Calculated properties

Formula & Space group & Functional & Volume [Å³ per atom] \\
\hline
MnGa2 & P4/mmm & r²SCAN & 16.3 \\